First-principles data

ErBi2O4Cl in P4/mmm, holes by r²SCAN with spin–orbit coupling -> maximum power factor per unit relaxation time (PF/τ) for Seebeck magnitudes ≥ 100 μV/K at 300 K 11 ×10¹⁰ W/(m K² s)
Y2LiNaF8 in Cmcm, orthorhombic, hole transport by r²SCAN with spin–orbit coupling (remark: The holes are so heavy that they may hop rather than move in bands, which the calculation assumes) -> maximum PF/τ at 300 K 9.9 ×10¹⁰ W/(m K² s), maximum PF/τ at 600 K 13 ×10¹⁰ W/(m K² s), maximum PF/τ at 900 K 13 ×10¹⁰ W/(m K² s)
β-AlLi, electrons in the conduction band by r²SCAN with spin–orbit coupling (remark: The undoped crystal's own electrons and holes change the coefficient by 10 μV/K or more up to 10²¹ per cm³ at 300 K, up to 10²¹ at 600 K and up to 10²¹ at 900 K, and the second set's often at heavier doping and lower temperature too. Those values hang on the overlap, and on giving electrons and holes the same relaxation time. r2SCAN can close a real gap. HSE06 gives these bands no gap) -> maximum PF/τ at 300 K 10 ×10¹⁰ W/(m K² s), maximum PF/τ at 600 K 33 ×10¹⁰ W/(m K² s), maximum PF/τ at 900 K 59 ×10¹⁰ W/(m K² s)
Rh8Ca3B6 in Fmmm, orthorhombic, electrons in the conduction band by r²SCAN with spin–orbit coupling (remark: The undoped crystal's own electrons and holes change the coefficient by 10 μV/K or more up to 10²¹ per cm³ at 300 K, up to 10²¹ at 600 K and up to 10²¹ at 900 K, and the second set's often at heavier doping and lower temperature too. Those values, of which some even have their sign reversed, hang on the overlap, and on giving electrons and holes the same relaxation time. r2SCAN can close a real gap) -> maximum PF/τ at 600 K 0.014 ×10¹⁰ W/(m K² s), maximum PF/τ at 900 K 0.0063 ×10¹⁰ W/(m K² s)
GaInS3 in Cmc21, orthorhombic, electrons in the conduction band by r²SCAN with spin–orbit coupling -> maximum power factor per unit relaxation time (PF/τ) for Seebeck magnitudes ≥ 100 μV/K at 300 K 1.9 ×10¹⁰ W/(m K² s), maximum power factor per unit relaxation time (PF/τ) for Seebeck magnitudes ≥ 100 μV/K at 600 K 21 ×10¹⁰ W/(m K² s)
TlBr2 in Pnna, orthorhombic, electrons in the conduction band by r²SCAN with spin–orbit coupling -> maximum power factor per unit relaxation time (PF/τ) for Seebeck magnitudes ≥ 100 μV/K at 300 K 3.3 ×10¹⁰ W/(m K² s)
BeZnSe2 in I-42d, tetragonal, hole transport by HSE06 with spin–orbit coupling -> maximum power factor per unit relaxation time (PF/τ) for Seebeck magnitudes ≥ 100 μV/K at 600 K 24 ×10¹⁰ W/(m K² s)
Ca3SiN3F in C2/c, monoclinic, electrons in the conduction band by HSE06 with spin–orbit coupling -> maximum PF/τ at 300 K 2.8 ×10¹⁰ W/(m K² s), maximum PF/τ at 600 K 7.1 ×10¹⁰ W/(m K² s), maximum PF/τ at 900 K 13 ×10¹⁰ W/(m K² s)